Calculated properties

With r2SCAN, we obtain for BaMgPt2Zn (I-4m2) a cell volume of 216.4 Å³ and a number of formula units Z of 2.
With r2SCAN+rVV10, we obtain for Ba5 Br5 In1 (C2/m) a volume of the unit cell of 925.8 Å³, a number of formula units Z of 2 and a volume per atom of 42.08 Å³.
Calculations on Be2 Hg1 Se4 Zn1 (Cm) with HSE06 yield a cell volume of 342.4 Å³ and a number of atoms in the cell of 16.
With r2SCAN, we obtain for Be1 Li1 Na1 S2 (Ima2) a cell volume (Z = 4) of 333.8 Å³ and a volume per atom of 16.69 Å³.
Calculations on zinc-blende beryllium selenide with revPBE+D3(BJ) yield a unit cell volume of 130.8 Å³, a number of formula units Z of 4 and a volume per atom of 16.35 Å³.
With PBEsol, we obtain for Ag1 Cl1 Hg1 S1 (Pmma) a unit cell volume of 398.1 Å³, a number of formula units Z of 4 and a volume per atom of 24.88 Å³.
With r2SCAN+U, we obtain for O4 Ru1 V1 (I41md) a cell volume V of 245.3 Å³ and a number of atoms in the cell of 24.
With MACE-MPA-0 (machine-learned potential), we obtain for La1 Ni1 Zn4 (P-6m2) a unit cell volume of 103.2 Å³ and a number of formula units Z of 1.
With EAM (force field), we obtain for B2 PdAl a unit cell volume (2 atoms) of 32.17 Å³.
Calculations on Ge1 Pd1 Pt1 Si1 (Cm) with MACE-MPA-0 (machine-learned potential) yield a cell volume of 505.2 Å³ and a number of atoms in the cell of 32.
Calculations on Ag1 Cu1 V3 (I4mm) with LDA yield a unit cell volume (10 atoms) of 130.0 Å³.
Calculations on Au1 Cu4 (I4/m) with EAM (force field) yield a unit cell volume (10 atoms) of 127.3 Å³.
Calculations on H1 Li1 Ni1 (P4/mmm) with r2SCAN yield a unit cell volume of 24.24 Å³ and a number of atoms in the cell of 3.
With LDA, we obtain for Ga3 In1 Sb4 (R3m) a volume of the unit cell (hexagonal axes) of 702.8 Å³ and a number of formula units Z of 3.
With LAK, we obtain for antiperovskite Sc3TlC a volume of the conventional unit cell (5 atoms) of 96.30 Å³.
With MACE-MPA-0 (machine-learned potential), we obtain for Al3 Cd2 Cr1 O8 (R-3m) a cell volume (hexagonal axes, Z = 3) of 465.2 Å³ and a volume per atom of 11.08 Å³.
With rVV10, we obtain for Cs3K2AuSb2 (R-3m) a unit cell volume (hexagonal axes) of 994.9 Å³ and a number of atoms in the cell of 24.
Calculations on Al3 As2 Ga1 P2 (Pm) with PBE yield a cell volume V of 177.4 Å³ and a number of atoms in the cell of 8.
With PBE, we obtain for Ni1 Ta2 (Fm-3m) a unit cell volume (12 atoms) of 210.7 Å³.
Calculations on C5 Ge1 Si6 (P3m1) with rVV10 yield a unit cell volume of 153.6 Å³ and a number of formula units Z of 1.
With SevenNet-0 (machine-learned potential), we obtain for Ca2 Cd1 Se4 Zn1 (Amm2) a conventional cell volume of 496.5 Å³, a number of formula units Z of 2 and a volume per atom of 31.03 Å³.
With r2SCAN, we obtain for Ca5Si3F (I4/mcm) a unit cell volume of 853.2 Å³, a number of atoms in the cell of 36 and a volume per atom of 23.70 Å³.
With PET-MAD-S 1.6 (machine-learned potential), we obtain for As1 In4 N1 P2 (Pmm2) a unit cell volume (Z = 1) of 186.4 Å³ and a volume per atom of 23.30 Å³.
Calculations on Ti5Ru4Rh (P4/mmm) with PBEsol yield a volume of the conventional unit cell (Z = 1) of 141.8 Å³.